First-principles data

r²SCAN predicts that AgNi2Se3 (No. 164) has a volume of 18 Å³/atom.

PBEsol gives the (0 0 1) surface plane of AuO (No. 15) (film thickness 10.2 Å) a work function of 5.9 eV.

AFQMC on cohesion (against r2SCAN+rVV10) predicts that CaZn2N2 (No. 164) has a correction by AFQMC to the cohesive energy of -0.23 eV per atom.

HSE06 gives Li on Cd's site in stannite Cu2CdGeSe4 (I-42m) a transition level above valence band (0/-1) of 0.05 eV and a transition level below conduction band (0/-1) of 0.80 eV.

r²SCAN gives ScAuSi (No. 187) a net moment of 0.0 μB/atom.

HSE06 gives YPt3B2 (P6/mmm) (on the lattice of YRu3B2) a density of states within about 0.2 eV of the Fermi level of 0.532 states/eV per atom.

r²SCAN gives TaTi3C2Al2 (No. 25) an energy of formation of -0.2 eV/atom.

r2SCAN+rVV10 gives KNb2PS10 (No. 29) a bulk over shear modulus of 2.01, a longitudinal sound speed of 3.61 km/s, a transverse sound speed of 1.98 km/s, a mean sound speed of 2.20 km/s, a Debye temperature of 230 K and a minimum lattice thermal conductivity of 0.52 W/(m K).

r²SCAN predicts that Sc5CCl8 (No. 12) has a density of 2.94 g/cm³, an energy above competing phases of 5 meV/atom, a cohesive energy of 4.83 eV/atom and a states at Fermi level of 0.31 per eV per atom.

r²SCAN predicts that Ca3Y2Si3O12 (No. 230) has a rms displacement along one axis at 0 K (Ca) of 0.049 Å, a rms displacement along one axis at 0 K (Y) of 0.035 Å, a rms displacement along one axis at 0 K (Si) of 0.040 Å and a rms displacement along one axis at 0 K (O) of 0.055 Å.

BEEF-vdW predicts that MnS6F2 (No. 12) (spins antiparallel between neighbouring (010) planes) (remark: doubtful: it includes the strain energy of another functional's geometry) has an energy relative to the ferromagnetic start of -3.58 meV per Mn atom.

r2SCAN+rVV10 with HSE06 band edges predicts that antisite Zn on the Al sublattice (ZnAl) in defect chalcopyrite zinc aluminum telluride (2b site (0, 0, 0.5), under growth conditions most favorable to the defect) has a formation energy with Fermi level at valence band top (charge 0) of 1.11 eV and a formation energy with Fermi level at valence band top (charge -1) of 1.20 eV.

r²SCAN predicts that La2Pt3GeSi4 (No. 115) has a density of 9.41 g/cm³.

r2SCAN + spin-orbit coupling gives free carriers (electrons) in CdGa4Sb4S (No. 160) (remark: The undoped crystal's own electrons and holes change the coefficient by 10 μV/K or more up to 10¹⁸ per cm³ at 600 K and up to 10¹⁹ at 900 K, and the second set's often at heavier doping and lower temperature too. Those values hang on the gap, and on giving electrons and holes the same relaxation time. r2SCAN usually makes a gap too narrow. HSE06 gives these bands a gap of 0.55 eV) a highest power factor over relaxation time (with a coefficient of at least 100 microvolt per K, 300 K) of 0.75 ×10¹⁰ W/(m K² s).

r2SCAN+U predicts that Tl2NiGeO6 (No. 12) has a mean spins with what they induce (Ni) of 2 μB.

r²SCAN predicts that SrRuO4 (I41/a) (at 300 K) has a lattice thermal conductivity (a) of 1.9 W/(m K), a lattice thermal conductivity (b) of 1.9 W/(m K) and a lattice thermal conductivity (c) of 1.6 W/(m K).